First-principles data

monoclinic Pd₂Sr₃O₆ [C2/c]
functional: r²SCAN
average Sr Bader charge: 1.60 e
average Pd Bader charge: 1.08 e
average O Bader charge: -1.16 e

orthorhombic PbZnP₁₄ [Pnma]
functional: r²SCAN
average Zn Bader charge: 0.69 e
average Pb Bader charge: 0.84 e
average P Bader charge: -0.11 e

PbAc3Ga5O14 [P321]
functional: r²SCAN
average Pb Bader charge: 2.16 e
average Ga Bader charge: 1.91 e
average Ac Bader charge: 2.36 e
average O Bader charge: -1.34 e

MnPd3Ge2 [Pnma]
functional: r²SCAN
average Mn Bader charge: 0.87 e
average Pd Bader charge: -0.38 e
average Ge Bader charge: 0.14 e

Pr3Tl5 [Cmcm]
functional: r²SCAN
average Pr Bader charge: 1.38 e
average Tl Bader charge: -0.83 e

MnInBr3 [Pnma]
functional: r2SCAN+U+rVV10
average Mn Bader charge: 1.35 e
average In Bader charge: 0.75 e
average Br Bader charge: -0.70 e

C8H10Cl2MnN4O2 [C2/c]
functional: r2SCAN+rVV10
average Mn Bader charge: 1.47 e
average C Bader charge: 0.59 e
average O Bader charge: -1.22 e
average N Bader charge: -1.34 e
average H Bader charge: 0.31 e
average Cl Bader charge: -0.75 e

Fe3GeN [P-4m2]
functional: r²SCAN
average Fe Bader charge: 0.60 e
average Ge Bader charge: -0.33 e
average N Bader charge: -1.48 e

CsPb3Br7 [C2/m]
functional: r2SCAN+rVV10
average Cs Bader charge: 0.85 e
average Pb Bader charge: 1.21 e
average Br Bader charge: -0.64 e

hexagonal Cu₃Ni₂Ca [P6/mmm]
functional: r²SCAN
average Ca Bader charge: 1.37 e
average Ni Bader charge: -0.33 e
average Cu Bader charge: -0.24 e

Ta2TeS3 [Imm2]
functional: r2SCAN+rVV10
average Ta Bader charge: 1.69 e
average Te Bader charge: -0.41 e
average S Bader charge: -0.99 e

monoclinic Ru₄Bi₃SrO₁₄ [C2]
functional: r²SCAN
average Sr Bader charge: 1.63 e
average Bi Bader charge: 2.00 e
average Ru Bader charge: 1.93 e
average O Bader charge: -1.10 e

trigonal Au₂Ba₃ [P-3m1]
functional: r²SCAN
average Ba Bader charge: 1.09 e
average Au Bader charge: -1.64 e

orthorhombic Bi₄Ba₅ [Cmce]
functional: r2SCAN+rVV10
average Ba Bader charge: 1.24 e
average Bi Bader charge: -1.55 e

orthorhombic CoCrMo [Imma]
functional: r²SCAN
average Mo Bader charge: 0.32 e
average Cr Bader charge: 0.26 e
average Co Bader charge: -0.58 e

tetragonal Au₂AgCuZr₂Mg₂ [P-4m2]
functional: r²SCAN
average Mg Bader charge: 1.58 e
average Zr Bader charge: 1.59 e
average Cu Bader charge: -1.06 e
average Ag Bader charge: -1.11 e
average Au Bader charge: -2.08 e